Simulation summary

Rb₂Pd₃Se₄ in No. 70, F(Se) center, growth conditions giving the lowest defect formation energy | r2SCAN+rVV10 with HSE06 band edges | charge-state +1 formation energy (EF at the VB maximum): 1.41 eV | charge-state 0 formation energy (EF at the VB maximum): 2.12 eV | charge-state -1 formation energy (EF at the VB maximum): 3.40 eV
Nb₄NiSi in No. 124, (001)-oriented surface, top layer a half layer of NiSi, then 4 Nb | r²SCAN | isotropic surface stress f (tensile positive): 2.1 N/m
ScSe(100) on CuAl₂(101) | r2SCAN+rVV10 | interfacial work of separation: 1.23 J m-2 | shortest distance across the interface: 2.60 Å | Φ(ScSe) − Φ(CuAl₂): -1.66 eV
SrLaAgSn in No. 216 | r²SCAN | Fermi-level DOS including spin-orbit effects: 0.25 per eV per atom
Sc₃Bi₂Se in No. 12 | r2SCAN+rVV10 | σ_abs/V for a small spherical nanoparticle in water at λ = 400–700 nm: 14 μm²/μm³ | σ_abs/V for a small spherical nanoparticle in water at λ = 700–1350 nm: 6.7 μm²/μm³
MgZnSe₂ in No. 122 | r2SCAN+rVV10 and r2SCAN | mean polar LO phonon energy: 36 meV
BaH₄I₂O₁₀·2H₂O in No. 15 | r2SCAN shifted to the HSE06 gap | refractive index at 589 nm in a direction 35° from the a axis: 1.74 | index of refraction along b at a wavelength of 589 nm: 1.79 | n at 589 nm along the indicatrix axis 40° from the crystallographic c axis: 1.80
Zr6InAl in P4/mmm | r²SCAN | optical reflectivity R at 450 nm: 55 % | optical reflectivity R at 550 nm: 57 % | optical reflectivity R at 633 nm: 54 % | optical reflectivity R at 650 nm: 54 %